Calculated properties

DFT (PBEsol) predicts that Ni2TiHf (space group P21/m, no. 11) has a cell volume V of 116.1 Å³ and a number of formula units Z of 2.
hybrid DFT (HSE06) predicts that RhYP (space group I41md, no. 109) has a volume of the conventional unit cell (Z = 4) of 219.3 Å³.
DFT (PBEsol) predicts that Tc2MoSi (space group P4/mmm, no. 123) has a cell volume of 54.84 Å³ and a number of formula units Z of 1.
PBE+D3(BJ) predicts that AlGa2As3 (space group C222, no. 21) has a unit cell volume of 552.4 Å³ and a number of formula units Z of 4.
r²SCAN+D4 predicts that ZrCl (space group R-3m) has a volume of the conventional unit cell (hexagonal axes, 12 atoms) of 276.0 Å³ and a volume per atom of 23.00 Å³.
PET-MAD-S 1.6 (machine-learned potential) predicts that tantalum disilicide (TaSi2) (space group Cmcm, no. 63) has a volume of the unit cell of 176.0 Å³, a number of atoms in the cell of 12 and a volume per atom of 14.67 Å³.
DFT (r2SCAN) predicts that ScCrF5 (space group C2/c) has a volume of the conventional unit cell of 414.7 Å³, a number of atoms in the cell of 28 and a volume per atom of 14.81 Å³.
DFT (PBEsol) gives TaBaO3 (space group P4/mmm, no. 123) a volume of the unit cell (Z = 1) of 67.55 Å³.